Formula  Space group  Case  Theory  Remark  E_f [eV]
KCdAs  P4/nmm  neutral Cd vacancy, Cd-rich  DFT-r2SCAN  -  1.59
dicobalt silicide (Co2Si)  Pnma, no. 62  neutral Co vacancy (site 1 of 2), Si-rich limit, 24-atom supercell  DFT-PBE  -  0.45
ZnSiAsSb  R3m  neutral Zn interstitial, 28-atom cell, from the pure elements  optB88-vdW  doubtful: it includes the strain energy of another functional's geometry  1.86
WMoS4  -  neutral Mo on the W site in a sheet, 36 atoms per supercell, pure elements as reference  DFT-PBE  -  -0.17